Q: What does PBEsol give for the (010) Ti5In surface [Cmmm] (12.5 Å film)?
A: The surface energy is 2.23 J/m².

Q: What does PET-OMat-S+D3(BJ) (machine-learned potential) give for the (100) surface of Cs2MoOBr5 [I4mm] (15.0 Å film)?
A: The surface energy is 0.16 J/m².